HfMoB2 (Amm2) by PBEsol -> electronic DOS in a window of about ±0.2 eV centered on the Fermi energy 0.160 states/eV per atom, avg. Fermi velocity vF 4.217 10⁵ m/s, G_VRH 199.5 GPa, polycrystalline Young's modulus (Hill) 476.9 GPa, directionally averaged bare plasma frequency 2.764 eV, orientation-averaged ρλ product 34.12 10⁻¹⁶ Ω m²
WMo5N3 (P3m1), +1% biaxial strain in the (0001) plane by HSE06 -> electronic DOS in a window of about ±0.2 eV centered on the Fermi energy 0.390 states/eV per atom, elastic strain energy 4.740 meV/atom, mean biaxial stress (tension positive) 6.302 GPa
ε-Cu3Sn (Pmmn), +1.2% shear strain between [100] and [010] by MS-B86bl -> electronic DOS in a window of about ±0.2 eV centered on the Fermi energy 0.267 states/eV per atom
Nb4Ga3 (P6/mmm, no. 191), uniaxially strained by +1% along [1-100] by LDA -> electronic DOS in a window of about ±0.2 eV centered on the Fermi energy 0.822 states/eV per atom, elastic strain energy 0.899 meV/atom, axial stress under uniaxial loading (tensile positive) 1.780 GPa
ZrNi2Cd3 (P6/mmm, no. 191) by r2SCAN -> electronic DOS in a window of about ±0.2 eV centered on the Fermi energy 0.763 states/eV per atom
ScPd5Zn4 (P4/mmm), (101) surface, 9.3 Å film by HISS (remark: doubtful) -> electronic DOS in a window of about ±0.2 eV centered on the Fermi energy 0.280 states/eV per atom
NbIrCo (P63/mmc), at 8 GPa by TM -> electronic DOS in a window of about ±0.2 eV centered on the Fermi energy 0.744 states/eV per atom
InHfTi2N4 (P2/m, no. 10), under +2.25% shear between [001] and [010] by r2SCAN -> electronic DOS in a window of about ±0.2 eV centered on the Fermi energy 0.470 states/eV per atom, elastic strain energy 2.563 meV/atom, τ_shear 3.327 GPa
HfTi3Cu2 (P4mm, no. 99) by OFR2 -> electronic DOS in a window of about ±0.2 eV centered on the Fermi energy 0.543 states/eV per atom
LaAgSb2 (P4/nmm), (100) surface, 8.8 Å film by PBEsol (remark: doubtful) -> electronic DOS in a window of about ±0.2 eV centered on the Fermi energy 0.366 states/eV per atom
C15 LaPt2 (Fd-3m) by rVV10 -> electronic DOS in a window of about ±0.2 eV centered on the Fermi energy 0.430 states/eV per atom
Ti2NbAl5 (I4/mmm, no. 139), (100) facet, thickness t = 9.8 Å by PBEsol -> electronic DOS in a window of about ±0.2 eV centered on the Fermi energy 0.654 states/eV per atom
CrRh5 (Cmmm, no. 65) by r²SCAN+rVV10 -> electronic DOS in a window of about ±0.2 eV centered on the Fermi energy 0.973 states/eV per atom, degree of spin polarisation around EF 21.56 %, largest single-site spin moment (m_max) 2.679 μ_B
MAX-phase V2GaC by optB86b-vdW -> electronic DOS in a window of about ±0.2 eV centered on the Fermi energy 0.590 states/eV per atom
CaPdGa2Sn (I4mm, no. 107), in the CaPdGa2Ge lattice by r2SCAN -> electronic DOS in a window of about ±0.2 eV centered on the Fermi energy 0.305 states/eV per atom
FeRh5Pt4 (P4/mmm, no. 123) by PBEsol (remark: not the ground state) -> electronic DOS in a window of about ±0.2 eV centered on the Fermi energy 1.535 states/eV per atom, degree of spin polarisation around EF 3.77 %, G_VRH 126.4 GPa, polycrystalline Young's modulus (Hill) 328.4 GPa, elastic constant C11 465.0 GPa, elastic constant C12 145.2 GPa
cadmium gallium telluride (CdGa2Te4) (R-3m, no. 166) by rVV10 -> electronic DOS in a window of about ±0.2 eV centered on the Fermi energy 0.265 states/eV per atom
Y4PdAu2Zn (R-3m, no. 166), uniaxial strain ∥ [11-20]: +2%, transverse dimensions constant by HSE06 -> electronic DOS in a window of about ±0.2 eV centered on the Fermi energy 0.449 states/eV per atom
Pt3In (P63/mmc) by r2SCAN -> electronic DOS in a window of about ±0.2 eV centered on the Fermi energy 0.808 states/eV per atom
Ga2NAs (R3m, no. 160), under 3 GPa pressure by LDA -> electronic DOS in a window of about ±0.2 eV centered on the Fermi energy 0.131 states/eV per atom
ZrV (P4/nmm, no. 129) by LDA -> electronic DOS in a window of about ±0.2 eV centered on the Fermi energy 1.160 states/eV per atom, avg. Fermi velocity vF 2.716 10⁵ m/s
Zr2PdAl3 (R-3m, no. 166) by HSE06 -> electronic DOS in a window of about ±0.2 eV centered on the Fermi energy 0.591 states/eV per atom
BaIr (P63/mmc, no. 194) by WC -> electronic DOS in a window of about ±0.2 eV centered on the Fermi energy 0.385 states/eV per atom, avg. Fermi velocity vF 6.944 10⁵ m/s
Ru2CuAl3 (Cmmm, no. 65), in the Ru2AuAl3 lattice by HSE06 -> electronic DOS in a window of about ±0.2 eV centered on the Fermi energy 0.233 states/eV per atom
NbMoSi3C5 (P3m1, no. 156) by vdW-DF-C09 -> electronic DOS in a window of about ±0.2 eV centered on the Fermi energy 0.368 states/eV per atom
Ni7Sn3 (C2/m, no. 12) by r2SCAN -> electronic DOS in a window of about ±0.2 eV centered on the Fermi energy 0.533 states/eV per atom
Hf4InAl (P-6m2, no. 187) by rev-vdW-DF2 -> electronic DOS in a window of about ±0.2 eV centered on the Fermi energy 0.994 states/eV per atom
Hf2Zr3In (P4/mmm) by rVV10 -> electronic DOS in a window of about ±0.2 eV centered on the Fermi energy 1.272 states/eV per atom
ErZrCo2 (Fm-3m, no. 225) by PBEsol+SOC -> electronic DOS in a window of about ±0.2 eV centered on the Fermi energy 1.865 states/eV per atom, largest single-site spin moment (m_max) 2.427 μ_B, highest atom-resolved orbital moment mL in absolute value 3.047 μ_B
Sc3ZrCu2 (P4/mmm), +1.2% biaxial strain in the (001) plane by r2SCAN -> electronic DOS in a window of about ±0.2 eV centered on the Fermi energy 0.835 states/eV per atom, elastic strain energy 2.611 meV/atom, mean biaxial stress (tension positive) 1.717 GPa
CaBi (P63/mmc, no. 194), -0.8% biaxial strain parallel to (0001) by LDA -> electronic DOS in a window of about ±0.2 eV centered on the Fermi energy 0.333 states/eV per atom, avg. Fermi velocity vF 7.884 10⁵ m/s, mean biaxial stress (tension positive) -0.736 GPa
Cs2KTiF6 (Fm-3m, no. 225), -2.25% biaxial strain parallel to (111) by optB86b-vdW+SOC (remark: doubtful: the cells may be in different spin or electronic states, so their differences needn't come from the stated change) -> electronic DOS in a window of about ±0.2 eV centered on the Fermi energy 0.661 states/eV per atom